DFT results

According to r2SCAN, CoAl$_2$ (space group Fm-3m, #225) has an orientation-averaged linear thermal expansion coefficient α$_L$(300 K) of 9.151 10⁻⁶/K, an overall Grueneisen parameter (T = 300 K) of 1.367, an isobaric heat capacity at 300 K of 68.55 J/(mol K) and a third-law entropy at 298.15 K of 74.73 J/(mol K). According to r2SCAN, Mg$_{14}$GaBi (space group P-6m2, #187) has a formation energy relative to the convex hull of 56 meV atom⁻¹, a cohesion energy of 1.84 eV per atom, a density of states at the Fermi level of 0.35 per eV per atom, a γ$_{band}$ of 13.4 mJ/(mol K²), a calculated density of 2.86 g/cc and a DFT+SOC formation energy of -0.020 eV per atom. According to PBEsol+DMFT, a (100)-oriented film of CaFeNiAs$_2$ (thickness: approx. 8 Å) (remark: not the ground state) has an electronic specific heat coefficient C$_{el}$/T of 30.870 mJ/(mol K²). According to r2SCAN+rVV10, K$_4$PtAs$_2$ (space group R-3m, #166) has an isochoric heat capacity C$_V$ at T = 50 K of 94.5 J/(mol K), an isochoric heat capacity C$_V$ at T = 100 K of 142.1 J/(mol K), an isochoric heat capacity C$_V$ at T = 200 K of 164.5 J/(mol K), an isochoric heat capacity C$_V$ at T = 298 K of 170.1 J/(mol K), an isochoric heat capacity C$_V$ at T = 600 K of 173.6 J/(mol K) and an isochoric heat capacity C$_V$ at T = 1000 K of 174.3 J/(mol K). According to r2SCAN+rVV10, Sr3Y3MgTe8 (space group R-3m) has a formation energy relative to the convex hull of 50 meV atom⁻¹, a cohesion energy of 4.40 eV per atom, a density of states at the Fermi level of 0.24 per eV per atom, a γ$_{band}$ of 8.4 mJ/(mol K²), a calculated density of 5.12 g/cc and a DFT+SOC formation energy of -1.679 eV per atom. According to r2SCAN, Mo2AlB2 (space group P4/mbm) has a formation energy relative to the convex hull of 0.0 meV atom⁻¹, a cohesion energy of 5.95 eV per atom, a density of states at the Fermi level of 0.45 per eV per atom, a γ$_{band}$ of 5.30 mJ/(mol K²) and a calculated density of 7.38 g/cc. According to r2SCAN, Sc$_3$Zn$_2$Ga (space group P4/mmm, #123) has a formation energy relative to the convex hull of 13 meV atom⁻¹, a cohesion energy of 3.47 eV per atom, a density of states at the Fermi level of 0.73 per eV per atom, a γ$_{band}$ of 10.32 mJ/(mol K²) and a calculated density of 5.02 g/cc. At the r2SCAN+rVV10 level, Sr3Ge2P4 (space group P21/c) shows an isochoric heat capacity C$_V$ at T = 50 K of 59.4 J/(mol K), an isochoric heat capacity C$_V$ at T = 100 K of 129.6 J/(mol K), an isochoric heat capacity C$_V$ at T = 200 K of 189.0 J/(mol K), an isochoric heat capacity C$_V$ at T = 298 K of 207.0 J/(mol K), an isochoric heat capacity C$_V$ at T = 600 K of 219.6 J/(mol K) and an isochoric heat capacity C$_V$ at T = 1000 K of 223.2 J/(mol K). According to r2SCAN, Gd$_3$InO$_6$ (space group R-3, #148) has an entropy of lattice vibrations at 50 K of 17 J/(mol K), an entropy of lattice vibrations at 100 K of 61 J/(mol K), an entropy of lattice vibrations at 200 K of 153 J/(mol K), an entropy of lattice vibrations at 298 K of 229 J/(mol K), an entropy of lattice vibrations at 600 K of 386 J/(mol K) and an entropy of lattice vibrations at 1000 K of 510 J/(mol K). At the r2SCAN level, Ni$_2$ZnSn (space group Fm-3m, #225) shows a formation energy relative to the convex hull of 74 meV atom⁻¹, a cohesion energy of 3.67 eV per atom, a density of states at the Fermi level of 0.42 per eV per atom, a γ$_{band}$ of 3.96 mJ/(mol K²), a calculated density of 9.33 g/cc and a DFT+SOC formation energy of -0.158 eV per atom. According to r2SCAN+rVV10, amorphous Ge$_{7.3}$Te$_{26}$O$_{66.7}$ (remark: a learned potential made the glass) has a vibrational contribution to the entropy at 300 K of 2.74 k_B per atom and a vibrational zero-point energy of 65.3 meV atom⁻¹. At the r2SCAN level, V$_4$Cr$_3$Ru$_2$ (space group P-3m1, #164) shows a formation energy relative to the convex hull of 49 meV atom⁻¹, a cohesion energy of 4.84 eV per atom, a density of states at the Fermi level of 0.34 per eV per atom, a γ$_{band}$ of 7.20 mJ/(mol K²) and a calculated density of 7.86 g/cc. According to PBEsol+DMFT, LaPtNiAl (space group R3m, #160) has an electronic specific heat coefficient C$_{el}$/T of 5.776 mJ/(mol K²). According to r2SCAN, YPd4As2 (space group Cmmm) has a formation energy relative to the convex hull of 80 meV atom⁻¹, a cohesion energy of 4.45 eV per atom, a density of states at the Fermi level of 0.38 per eV per atom, a γ$_{band}$ of 6.23 mJ/(mol K²) and a calculated density of 8.99 g/cc. According to r2SCAN, Cu4TeSeS2 (space group I-4) has a formation energy relative to the convex hull of 19 meV atom⁻¹, a cohesion energy of 3.49 eV per atom, a density of states at the Fermi level of 0.71 per eV per atom, a γ$_{band}$ of 13.36 mJ/(mol K²), a calculated density of 5.55 g/cc and a DFT+SOC formation energy of -0.205 eV per atom. At the r2SCAN level, ScWB4 (space group Immm) shows a formation energy relative to the convex hull of 58 meV atom⁻¹, a cohesion energy of 6.80 eV per atom, a density of states at the Fermi level of 0.27 per eV per atom, a γ$_{band}$ of 3.90 mJ/(mol K²), a calculated density of 8.31 g/cc and a DFT+SOC formation energy of -0.661 eV per atom. According to PBEsol+DMFT, Ti$_2$VCN$_2$ (space group I4/mmm, #139) has an electronic specific heat coefficient C$_{el}$/T of 7.692 mJ/(mol K²). According to r2SCAN, BiPd$_3$O$_6$ (space group Cmmm, #65) has a formation energy relative to the convex hull of 35 meV atom⁻¹, a cohesion energy of 3.87 eV per atom, a density of states at the Fermi level of 0.24 per eV per atom, a γ$_{band}$ of 5.6 mJ/(mol K²), a calculated density of 8.37 g/cc and a DFT+SOC formation energy of -0.665 eV per atom. According to PBEsol+DMFT at 600 K with a fixed double counting, V4GaC3 (space group P63/mmc) has a magnetic-ion contribution to the states at the poorer edge of the DMFT gap (0 if there is no gap or a wide band sets it) of 0.00 % and an electronic heat capacity coefficient by DMFT of 7.464 mJ/(mol K²). At the r2SCAN level, Y$_3$Mg$_3$CuGa$_2$ (space group P-62m, #189) shows a formation energy relative to the convex hull of 0.0 meV atom⁻¹, a cohesion energy of 3.49 eV per atom, a density of states at the Fermi level of 0.40 per eV per atom, a γ$_{band}$ of 8.46 mJ/(mol K²) and a calculated density of 4.54 g/cc. At the PBEsol+DMFT level, a (110)-oriented film of TiAu$_2$Al (approx. thickness 9 Å, In instead of the outermost Al) shows an electronic specific heat coefficient C$_{el}$/T of 14.688 mJ/(mol K²). At the r2SCAN, harmonic level, CaMnB$_4$ (space group Pbam, #55) shows a first phonon band gap edge ratio from r2SCAN (upper/lower, 1 when there is no gap) of 1.04, a zero-point energy (r2SCAN) of 92.2 meV atom⁻¹ and a lattice vibrational entropy (r2SCAN, T = 298 K) of 68.4 J/(mol K). According to r2SCAN, IrCuB (space group Fdd2, #43) has a formation energy relative to the convex hull of 0.0 meV atom⁻¹, a cohesion energy of 5.95 eV per atom, a density of states at the Fermi level of 0.16 per eV per atom, a γ$_{band}$ of 1.14 mJ/(mol K²), a calculated density of 12.62 g/cc and a DFT+SOC formation energy of -0.199 eV per atom. At the r2SCAN level, Fe2NiAl (space group P4/mmm) shows a formation energy relative to the convex hull of 82 meV atom⁻¹, a cohesion energy of 4.65 eV per atom, a density of states at the Fermi level of 0.71 per eV per atom, a γ$_{band}$ of 6.68 mJ/(mol K²) and a calculated density of 6.93 g/cc.